Q: What does r2SCAN give for Cu3Si (I4/mmm)?
A: The Δa/a0 in percent at a ΔV/V0 of 1% is 0.34 and the percentage lattice strain Δc/c at 1% volume dilatation is 0.31.

Task: estimate the r2SCAN result for La5Sn3 (P63/mcm).
Answer: Δa/a0 in percent at a ΔV/V0 of 1% 0.24 and percentage lattice strain Δc/c at 1% volume dilatation 0.53

Q: What does r²SCAN+U give for double perovskite La2NiRuO6?
A: The Δa/a0 in percent at a ΔV/V0 of 1% is 0.16, the per cent change in b-axis length for a unit-cell volume change of 1 per cent is 0.56 and the percentage lattice strain Δc/c at 1% volume dilatation is 0.19.

Q: What does r2SCAN give for EuZnSbF (P4/nmm)?
A: The Δa/a0 in percent at a ΔV/V0 of 1% is 0.24 and the percentage lattice strain Δc/c at 1% volume dilatation is 0.53.

Q: What does r²SCAN+rVV10 give for GeAsSe (C2/m)?
A: The Δa/a0 in percent at a ΔV/V0 of 1% is 0.60, the per cent change in b-axis length for a unit-cell volume change of 1 per cent is 0.14 and the percentage lattice strain Δc/c at 1% volume dilatation is 0.28.

Task: estimate the r2SCAN result for CuCrSe2 (R3m).
Answer: Δa/a0 in percent at a ΔV/V0 of 1% 0.40 and percentage lattice strain Δc/c at 1% volume dilatation 0.21

Task: estimate the r2SCAN result for NdZnSbO (P4/nmm).
Answer: Δa/a0 in percent at a ΔV/V0 of 1% 0.25 and percentage lattice strain Δc/c at 1% volume dilatation 0.50

Q: What does r2SCAN give for LaSb3O9 (Cmcm)?
A: The Δa/a0 in percent at a ΔV/V0 of 1% is 0.35, the per cent change in b-axis length for a unit-cell volume change of 1 per cent is 0.36 and the percentage lattice strain Δc/c at 1% volume dilatation is 0.29.

Q: What does r²SCAN+rVV10 give for YAlSe3 (Pm)?
A: The Δa/a0 in percent at a ΔV/V0 of 1% is 0.52, the per cent change in b-axis length for a unit-cell volume change of 1 per cent is 0.21 and the percentage lattice strain Δc/c at 1% volume dilatation is 0.36.

Q: What does r²SCAN+rVV10 give for NaOH (P21/m)?
A: The Δa/a0 in percent at a ΔV/V0 of 1% is 0.29, the per cent change in b-axis length for a unit-cell volume change of 1 per cent is -0.11 and the percentage lattice strain Δc/c at 1% volume dilatation is 0.90.

Q: What does r2SCAN give for Sc3NiC4 (Immm)?
A: The Δa/a0 in percent at a ΔV/V0 of 1% is 0.37, the per cent change in b-axis length for a unit-cell volume change of 1 per cent is 0.29 and the percentage lattice strain Δc/c at 1% volume dilatation is 0.34.

Q: What does r2SCAN give for La3CoAlS7 (P63)?
A: The Δa/a0 in percent at a ΔV/V0 of 1% is 0.22 and the percentage lattice strain Δc/c at 1% volume dilatation is 0.55.